Computed values

formula; space group; functional; result
Cr₂InTlO₈; P3̄m1; r²SCAN; "number of 6s electrons per thallium atom in filled states 1.9; centroid of the occupied Tl 6s PDOS (E_VBM = 0) -1.58 eV; number of 6p electrons per thallium atom in filled states 0.4; centroid of the occupied Tl 6p PDOS (E_VBM = 0) -2.50 eV; number of 5s electrons per indium atom in filled states 0.4; centroid of the occupied In 5s PDOS (E_VBM = 0) -5.68 eV"
Ce2MgN2Se2; C2/m; r²SCAN; "number of 5d electrons per cerium atom in filled states 1.8; centroid of the occupied Ce 5d PDOS (E_VBM = 0) -2.75 eV; number of 4f electrons per cerium atom in filled states 1.0; centroid of the occupied Ce 4f PDOS (E_VBM = 0) -1.34 eV; number of 2p electrons per nitrogen atom in filled states 3.9; centroid of the occupied N 2p PDOS (E_VBM = 0) -2.15 eV"
ZnPtRhV; P4mm; r²SCAN; "number of 3d electrons per vanadium atom in filled states 3.8; occupied V 3d band center relative to the Fermi level -2.35 eV; number of 4d electrons per rhodium atom in filled states 8.4; occupied Rh 4d band center relative to the Fermi level -2.98 eV; number of 5d electrons per platinum atom in filled states 9.1; occupied Pt 5d band center relative to the Fermi level -3.96 eV"
Fe₄NbTa; F4̄3m; r²SCAN; "number of 5d electrons per tantalum atom in filled states 4.1; occupied Ta 5d band center relative to the Fermi level -2.43 eV; number of 4d electrons per niobium atom in filled states 4.4; occupied Nb 4d band center relative to the Fermi level -2.40 eV; number of 3d electrons per iron atom in filled states 6.7; occupied Fe 3d band center relative to the Fermi level -2.70 eV"
wurtzite indium phosphide; P6₃mc; r²SCAN+rVV10; "number of 5s electrons per indium atom in filled states 1.0; centroid of the occupied In 5s PDOS (E_VBM = 0) -6.09 eV; number of 5p electrons per indium atom in filled states 1.7; number of 3p electrons per phosphorus atom in filled states 3.9; centroid of the occupied P 3p PDOS (E_VBM = 0) -2.60 eV"
Sb2S3; P-1; r²SCAN+rVV10; "number of 5s electrons per antimony atom in filled states 1.8; centroid of the occupied Sb 5s PDOS (E_VBM = 0) -8.20 eV; number of 5p electrons per antimony atom in filled states 2.4; number of 3p electrons per sulfur atom in filled states 4.6; centroid of the occupied S 3p PDOS (E_VBM = 0) -2.32 eV"
BiCe₃O₄Cl₄; Pmm2; r²SCAN+U; "number of 6p electrons per bismuth atom in filled states 1.3; centroid of the occupied Bi 6p PDOS (E_VBM = 0) -5.33 eV; number of 2p electrons per oxygen atom in filled states 4.8; centroid of the occupied O 2p PDOS (E_VBM = 0) -3.96 eV; number of 3p electrons per chlorine atom in filled states 5.5; centroid of the occupied Cl 3p PDOS (E_VBM = 0) -4.15 eV"
Fe₄MnNb; F4̄3m; r²SCAN; "number of 4d electrons per niobium atom in filled states 4.4; occupied Nb 4d band center relative to the Fermi level -2.56 eV; number of 3d electrons per manganese atom in filled states 5.6; occupied Mn 3d band center relative to the Fermi level -2.42 eV; number of 3d electrons per iron atom in filled states 6.8; occupied Fe 3d band center relative to the Fermi level -2.50 eV"
HfLaN₂; R3̄m; r²SCAN; "number of 2p electrons per nitrogen atom in filled states 4.1; occupied N 2p band center relative to the Fermi level -3.75 eV"
potassium lead hexanitronickelate(II); Fm3̄; r²SCAN+U; "number of 3p electrons per potassium atom in filled states 6.0; centroid of the occupied K 3p PDOS (E_VBM = 0) -13.24 eV; number of 6s electrons per lead atom in filled states 2.0; centroid of the occupied Pb 6s PDOS (E_VBM = 0) -5.99 eV; number of 6p electrons per lead atom in filled states 1.1; centroid of the occupied Pb 6p PDOS (E_VBM = 0) -3.42 eV"
PtCu2Ga2; C2/m; r²SCAN; "number of 5d electrons per platinum atom in filled states 9.0; occupied Pt 5d band center relative to the Fermi level -3.97 eV; number of 3d electrons per copper atom in filled states 9.7; occupied Cu 3d band center relative to the Fermi level -3.39 eV; number of 4s electrons per gallium atom in filled states 1.2; occupied Ga 4s band center relative to the Fermi level -7.36 eV"
Mn₅Ba₆OS₁₅; C222₁; r²SCAN; "number of 5p electrons per barium atom in filled states 6.0; centroid of the occupied Ba 5p PDOS (E_VBM = 0) -12.37 eV; number of 3d electrons per manganese atom in filled states 5.3; centroid of the occupied Mn 3d PDOS (E_VBM = 0) -3.40 eV; number of 2p electrons per oxygen atom in filled states 5.0; centroid of the occupied O 2p PDOS (E_VBM = 0) -3.42 eV"
Ga₃RuLa₄; Pmm2; r²SCAN; "number of 4s electrons per gallium atom in filled states 1.1; occupied Ga 4s band center relative to the Fermi level -5.97 eV; number of 4p electrons per gallium atom in filled states 2.1; occupied Ga 4p band center relative to the Fermi level -1.57 eV"
Np₃LaCs₄O₁₂; I4/mmm; r²SCAN+U; "number of 5p electrons per cesium atom in filled states 5.9; centroid of the occupied Cs 5p PDOS (E_VBM = 0) -6.75 eV; number of 5d electrons per lanthanum atom in filled states 1.1; centroid of the occupied La 5d PDOS (E_VBM = 0) -3.46 eV; number of 4f electrons per lanthanum atom in filled states 0.2; centroid of the occupied La 4f PDOS (E_VBM = 0) -2.28 eV"
TiCa₂SiO₆; Fm3̄m; r²SCAN; "number of 3d electrons per titanium atom in filled states 2.1; centroid of the occupied Ti 3d PDOS (E_VBM = 0) -4.01 eV; number of 3p electrons per silicon atom in filled states 0.8; centroid of the occupied Si 3p PDOS (E_VBM = 0) -5.47 eV; number of 2p electrons per oxygen atom in filled states 5.1; centroid of the occupied O 2p PDOS (E_VBM = 0) -2.95 eV"
GaNiZnO₄; C2/c; r²SCAN+U; "number of 4p electrons per gallium atom in filled states 0.7; centroid of the occupied Ga 4p PDOS (E_VBM = 0) -4.68 eV; number of 2p electrons per oxygen atom in filled states 5.1; centroid of the occupied O 2p PDOS (E_VBM = 0) -3.49 eV"
C₂₂H₂₉BO₄; P1; r²SCAN+rVV10; "number of 2p electrons per oxygen atom in filled states 4.6; centroid of the occupied O 2p PDOS (E_VBM = 0) -4.20 eV"
ZnNiSr₂; R3m; r²SCAN+rVV10; "number of 3d electrons per nickel atom in filled states 9.2; occupied Ni 3d band center relative to the Fermi level -1.49 eV; number of 3d electrons per zinc atom in filled states 10; occupied Zn 3d band center relative to the Fermi level -7.36 eV"
GaInZnTe₂Se₂; P1; r²SCAN+rVV10; "number of 4p electrons per selenium atom in filled states 4.6; centroid of the occupied Se 4p PDOS (E_VBM = 0) -2.60 eV"
ScAgS₂; R3̄m; r²SCAN; "number of 4d electrons per silver atom in filled states 9.8; centroid of the occupied Ag 4d PDOS (E_VBM = 0) -3.36 eV; number of 3d electrons per scandium atom in filled states 1.6; number of 3p electrons per sulfur atom in filled states 4.9; centroid of the occupied S 3p PDOS (E_VBM = 0) -2.47 eV"
DySI; Pmmn; r²SCAN+rVV10; "number of 5d electrons per dysprosium atom in filled states 1.8; number of 3p electrons per sulfur atom in filled states 4.7; centroid of the occupied S 3p PDOS (E_VBM = 0) -1.93 eV; number of 5p electrons per iodine atom in filled states 5.3; centroid of the occupied I 5p PDOS (E_VBM = 0) -1.20 eV"
RhIrSe6; P-1; r²SCAN; "number of 4d electrons per rhodium atom in filled states 8.0; occupied Rh 4d band center relative to the Fermi level -3.13 eV; number of 5d electrons per iridium atom in filled states 7.7; occupied Ir 5d band center relative to the Fermi level -3.31 eV; number of 4p electrons per selenium atom in filled states 4.1; occupied Se 4p band center relative to the Fermi level -3.92 eV"
SnGa₂Pd₈; Immm; r²SCAN; "number of 4d electrons per palladium atom in filled states 9.3; occupied Pd 4d band center relative to the Fermi level -2.84 eV; number of 4s electrons per gallium atom in filled states 1.2; occupied Ga 4s band center relative to the Fermi level -6.97 eV; number of 4p electrons per gallium atom in filled states 2.1; occupied Ga 4p band center relative to the Fermi level -3.62 eV"
RbInCrCl6; C2; r²SCAN+U+rVV10; "number of 4p electrons per rubidium atom in filled states 6.0; centroid of the occupied Rb 4p PDOS (E_VBM = 0) -10.63 eV; number of 5s electrons per indium atom in filled states 0.8; centroid of the occupied In 5s PDOS (E_VBM = 0) -8.11 eV; number of 5p electrons per indium atom in filled states 1.4; number of 3d electrons per chromium atom in filled states 4.6"